Calculated properties

Compound	Space group	Functional	Result
hcp indium metal	-	vdW-DF3-opt2	unit-cell volume (2 atoms) 54.37 Å³
intermetallic Zr3Fe2Cu	P4/mmm	r2SCAN	volume of the unit cell 97.44 Å³; number of atoms in the cell 6
lanthanum silver telluride LaAgTe2	P-3m1	r2SCAN	conventional cell volume 126.3 Å³; number of formula units Z 1
MgTaRu2	Fm-3m	HSE06	unit cell volume (16 atoms) 238.2 Å³
SnHf2SiO8	Imm2	SevenNet-l3i5 (machine-learned potential)	unit cell volume (24 atoms) 275.6 Å³
ScSe (scandium monoselenide)	P63/mmc	r2SCAN	unit cell volume (Z = 2) 82.93 Å³; volume per atom 20.73 Å³
calcium rhodium carbide CaRh2C2	Fddd	r2SCAN	unit cell volume (40 atoms) 544.1 Å³
intermetallic La6Co2Pd	P-31m	r2SCAN+rVV10	volume of the unit cell (9 atoms) 286.8 Å³
nickel palladium sulfide Ni8PdS8	Fm-3m	r2SCAN	unit cell volume 1036 Å³; number of atoms in the cell 68
MgZrNi2	Fm-3m	SevenNet-0 (machine-learned potential)	unit cell volume 245.1 Å³; number of atoms in the cell 16
lanthanum scandium phosphide LaScP2	R-3m	rMS-RPBEl	unit cell volume (hexagonal axes, Z = 3) 279.9 Å³; volume per atom 23.33 Å³
niobium boride Nb2B	P-3m1	PBE	volume of the unit cell 44.64 Å³; number of atoms in the cell 3
LaAuSn	F-43m	PBE	unit cell volume (12 atoms) 342.8 Å³
MgScAlO4	R3m	SevenNet-l3i5 (machine-learned potential)	unit cell volume (hexagonal axes, 21 atoms) 232.1 Å³
intermetallic Sc8In	I4/mmm	PBEsol	volume of the conventional unit cell 417.1 Å³; number of formula units Z 2
BeMoO4	P63mc	r2SCAN	unit cell volume (Z = 2) 236.0 Å³
C5FeO5	C2/c	r2SCAN+D3(BJ)	volume of the unit cell (44 atoms) 661.8 Å³; volume per atom 15.04 Å³
intermetallic Mg4LaZn	P4/mmm	HSE06	volume of the conventional unit cell (6 atoms) 143.1 Å³
half-Heusler ScPdSb	-	PBE	unit cell volume 259.7 Å³; number of atoms in the cell 12
Hf2B2O7	P41212	r2SCAN	unit-cell volume (Z = 4) 414.9 Å³
barium strontium lead silicide BaSr3Pb3Si	Imm2	r2SCAN	volume of the unit cell 569.0 Å³; number of atoms in the cell 16
ordered Ta0.5Nb0.5	Cmmm	MACE-MPA-0 (machine-learned potential)	unit-cell volume (4 atoms) 73.28 Å³; volume per atom 18.32 Å³
MoNiSi	Cmcm	r2SCAN	unit-cell volume (24 atoms) 291.4 Å³
yttrium bismuth vanadium oxide YBiV2O8	I-4m2	mBEEF	conventional cell volume (24 atoms) 334.7 Å³; volume per atom 13.95 Å³
ThGaSi	P-4m2	r2SCAN	unit cell volume 256.3 Å³; number of atoms in the cell 12; volume per atom 21.36 Å³
K2S2O7 (potassium pyrosulphate)	C2/c	r2SCAN	unit-cell volume 653.8 Å³; number of formula units Z 4
intermetallic Ta5W4Mo	P4/mmm	r2SCAN-L	cell volume 169.5 Å³; number of formula units Z 1
bismuth telluride Bi4Te5	R3m	HSE06+D3	unit cell volume (hexagonal axes) 2648 Å³; number of atoms in the cell 81; volume per atom 32.69 Å³
intermetallic AgCu2Sn4	C2/m	PET-OMAD-S (machine-learned potential)	cell volume 286.5 Å³; number of atoms in the cell 14; volume per atom 20.47 Å³
BaPd6Sn4	P-6m2	r2SCAN	unit cell volume (Z = 1) 221.6 Å³; volume per atom 20.15 Å³
LiRaCl3	I4/mcm	r2SCAN	unit cell volume (20 atoms) 487.4 Å³
CuGe2Sb2As	Cm	PBEsol	volume of the unit cell 304.0 Å³; number of formula units Z 2; volume per atom 25.33 Å³